Computed values

Al0.56Si0.26Hf0.18OxNy glass (N/(N+O) = 0.5) was studied in r2SCAN+rVV10 (remark: a learned potential made the glass), where its lattice vibrational entropy at room temperature equals 1.67 k_B per atom and its zero-point energy per atom equals 92.2 meV atom⁻¹. Within DFT (r2SCAN), Sc3Zn5 in I4/mmm is found to have an energy above hull (E_hull) of 46 meV atom⁻¹, an E_coh per atom of 2.79 eV atom⁻¹, a DOS(EF) of 0.25 per eV per atom, an unrenormalised electronic heat capacity coefficient of 4.72 mJ/(mol K²) and a volumetric mass density of 5.63 g/cc.